{"formula": "Co3RuIr4", "sg": "P4/mmm", "xc": "r2SCAN meta-GGA", "interband ε2 (3 eV)": 16, "interband ε2 (5 eV)": 6.9}
{"formula": "Y8Si3Te4Se", "sg": "R-3m", "xc": "r²SCAN+rVV10", "interband ε2 (3 eV)": 7.4, "interband ε2 (5 eV)": 9.7}
{"formula": "La2Ir3AgGe4", "sg": "P-4m2", "xc": "r2SCAN meta-GGA", "interband ε2 (3 eV)": 10, "interband ε2 (5 eV)": 9.1}
{"formula": "Ta5Mn4Rh", "sg": "P4/mmm", "xc": "r2SCAN meta-GGA", "interband ε2 (3 eV)": 27, "interband ε2 (5 eV)": 15}
{"formula": "Ni2PtSn6", "sg": "P-31m", "xc": "r2SCAN meta-GGA", "interband ε2 (3 eV)": 15, "interband ε2 (5 eV)": 5.5}
{"formula": "BaPdGe", "sg": "P213", "xc": "r2SCAN meta-GGA", "interband ε2 (3 eV)": 11, "interband ε2 (5 eV)": 5.0}
{"formula": "Ca2Pt2ZnSn3", "sg": "Cm", "xc": "r2SCAN meta-GGA", "interband ε2 (0.5 eV)": 41, "interband ε2 (0.75 eV)": 36, "interband ε2 (1 eV)": 27, "interband ε2 (1.25 eV)": 22, "interband ε2 (1.5 eV)": 20, "interband ε2 (2 eV)": 18}
{"formula": "Ba2RhIrZn6", "sg": "R-3m", "xc": "r2SCAN meta-GGA", "interband ε2 (0.5 eV)": 43, "interband ε2 (0.75 eV)": 27, "interband ε2 (1 eV)": 20, "interband ε2 (1.25 eV)": 12, "interband ε2 (1.5 eV)": 10, "interband ε2 (2 eV)": 9.3}
{"formula": "diyttrium carbide electride", "sg": "R-3m", "xc": "r²SCAN+rVV10", "interband ε2 (0.5 eV)": 18, "interband ε2 (0.75 eV)": 13, "interband ε2 (1 eV)": 14, "interband ε2 (1.25 eV)": 8.9, "interband ε2 (1.5 eV)": 9.9, "interband ε2 (2 eV)": 10}
{"formula": "La5Au4In", "sg": "P4/mmm", "xc": "r2SCAN meta-GGA", "interband ε2 (0.5 eV)": 73, "interband ε2 (0.75 eV)": 38, "interband ε2 (1 eV)": 28, "interband ε2 (1.25 eV)": 23, "interband ε2 (1.5 eV)": 19, "interband ε2 (2 eV)": 18}
{"formula": "SrIrZn3", "sg": "P4/nmm", "xc": "r2SCAN meta-GGA", "interband ε2 (0.5 eV)": 23, "interband ε2 (0.75 eV)": 6.6, "interband ε2 (1 eV)": 6.0, "interband ε2 (1.25 eV)": 9.2, "interband ε2 (1.5 eV)": 17, "interband ε2 (2 eV)": 19}
{"formula": "Hf4Ga3Al", "sg": "Pmm2", "xc": "r2SCAN meta-GGA", "interband ε2 (3 eV)": 12, "interband ε2 (5 eV)": 10}
{"formula": "BaCuP", "sg": "P63/mmc", "xc": "r2SCAN meta-GGA", "interband ε2 (3 eV)": 9.3, "interband ε2 (5 eV)": 6.3}
{"formula": "BaNiIn2", "sg": "Cmcm", "xc": "r2SCAN meta-GGA", "interband ε2 (0.5 eV)": 61, "interband ε2 (0.75 eV)": 44, "interband ε2 (1 eV)": 30, "interband ε2 (1.25 eV)": 21, "interband ε2 (1.5 eV)": 15, "interband ε2 (2 eV)": 10}
{"formula": "Ti6C2O", "sg": "P42/mnm", "xc": "r2SCAN meta-GGA", "interband ε2 (3 eV)": 14, "interband ε2 (5 eV)": 8.2}
{"formula": "Ta5Nb6Au", "sg": "Immm", "xc": "r2SCAN meta-GGA", "interband ε2 (0.5 eV)": 122, "interband ε2 (0.75 eV)": 81, "interband ε2 (1 eV)": 54, "interband ε2 (1.25 eV)": 38, "interband ε2 (1.5 eV)": 30, "interband ε2 (2 eV)": 24}
{"formula": "La2Au4InSi3", "sg": "P-4m2", "xc": "r2SCAN meta-GGA", "interband ε2 (0.5 eV)": 43, "interband ε2 (0.75 eV)": 27, "interband ε2 (1 eV)": 18, "interband ε2 (1.25 eV)": 15, "interband ε2 (1.5 eV)": 18, "interband ε2 (2 eV)": 22}
{"formula": "TaRu3Si2", "sg": "P4/mmm", "xc": "r2SCAN meta-GGA", "interband ε2 (0.5 eV)": 16, "interband ε2 (0.75 eV)": 15, "interband ε2 (1 eV)": 26, "interband ε2 (1.25 eV)": 13, "interband ε2 (1.5 eV)": 9.0, "interband ε2 (2 eV)": 14}
{"formula": "MgNi3Zn4", "sg": "P4/mmm", "xc": "r2SCAN meta-GGA", "interband ε2 (0.5 eV)": 86, "interband ε2 (0.75 eV)": 34, "interband ε2 (1 eV)": 22, "interband ε2 (1.25 eV)": 16, "interband ε2 (1.5 eV)": 13, "interband ε2 (2 eV)": 10}
{"formula": "La3SnO6", "sg": "Cmc21", "xc": "r2SCAN meta-GGA", "interband ε2 (0.5 eV)": 1.2, "interband ε2 (0.75 eV)": 1.3, "interband ε2 (1 eV)": 1.5, "interband ε2 (1.25 eV)": 2.2, "interband ε2 (1.5 eV)": 3.1, "interband ε2 (2 eV)": 0.92}
{"formula": "Y3Mg3Au2Ga", "sg": "P-62m", "xc": "r2SCAN meta-GGA", "interband ε2 (0.5 eV)": 63, "interband ε2 (0.75 eV)": 38, "interband ε2 (1 eV)": 28, "interband ε2 (1.25 eV)": 29, "interband ε2 (1.5 eV)": 28, "interband ε2 (2 eV)": 19}
{"formula": "Mo3As7", "sg": "Im-3m", "xc": "r2SCAN meta-GGA", "interband ε2 (3 eV)": 25, "interband ε2 (5 eV)": 18}
{"formula": "ZnGa5", "sg": "P4/mmm", "xc": "r2SCAN meta-GGA", "interband ε2 (3 eV)": 4.3, "interband ε2 (5 eV)": 0.90}
{"formula": "Sc3PdO", "sg": "I4/mcm", "xc": "r2SCAN meta-GGA", "interband ε2 (3 eV)": 9.7, "interband ε2 (5 eV)": 8.0}
{"formula": "V3Cr2Mn", "sg": "P4/mmm", "xc": "r2SCAN meta-GGA", "interband ε2 (0.5 eV)": 39, "interband ε2 (0.75 eV)": 27, "interband ε2 (1 eV)": 27, "interband ε2 (1.25 eV)": 15, "interband ε2 (1.5 eV)": 16, "interband ε2 (2 eV)": 23}
{"formula": "Pd3Ag4Au", "sg": "Immm", "xc": "r2SCAN meta-GGA", "interband ε2 (0.5 eV)": 37, "interband ε2 (0.75 eV)": 34, "interband ε2 (1 eV)": 20, "interband ε2 (1.25 eV)": 18, "interband ε2 (1.5 eV)": 16, "interband ε2 (2 eV)": 13}
{"formula": "Sr5Al5Si", "sg": "P-6m2", "xc": "r2SCAN meta-GGA", "interband ε2 (0.5 eV)": 23, "interband ε2 (0.75 eV)": 19, "interband ε2 (1 eV)": 23, "interband ε2 (1.25 eV)": 30, "interband ε2 (1.5 eV)": 24, "interband ε2 (2 eV)": 21}
{"formula": "BaPd3Au9", "sg": "C2/m", "xc": "r2SCAN meta-GGA", "interband ε2 (0.5 eV)": 53, "interband ε2 (0.75 eV)": 43, "interband ε2 (1 eV)": 36, "interband ε2 (1.25 eV)": 26, "interband ε2 (1.5 eV)": 20, "interband ε2 (2 eV)": 14}
{"formula": "YAuAl4Si2", "sg": "R-3m", "xc": "r2SCAN meta-GGA", "interband ε2 (0.5 eV)": 21, "interband ε2 (0.75 eV)": 19, "interband ε2 (1 eV)": 11, "interband ε2 (1.25 eV)": 12, "interband ε2 (1.5 eV)": 14, "interband ε2 (2 eV)": 20}
{"formula": "La2Rh4AuSn3", "sg": "P-4m2", "xc": "r2SCAN meta-GGA", "interband ε2 (3 eV)": 9.6, "interband ε2 (5 eV)": 6.2}
{"formula": "ErCo3Si2", "sg": "Imma", "xc": "r2SCAN meta-GGA", "interband ε2 (0.5 eV)": 62, "interband ε2 (0.75 eV)": 39, "interband ε2 (1 eV)": 32, "interband ε2 (1.25 eV)": 28, "interband ε2 (1.5 eV)": 26, "interband ε2 (2 eV)": 17}
{"formula": "Hf5TaSi4", "sg": "P4/m", "xc": "r2SCAN meta-GGA", "interband ε2 (0.5 eV)": 48, "interband ε2 (0.75 eV)": 33, "interband ε2 (1 eV)": 25, "interband ε2 (1.25 eV)": 19, "interband ε2 (1.5 eV)": 20, "interband ε2 (2 eV)": 18}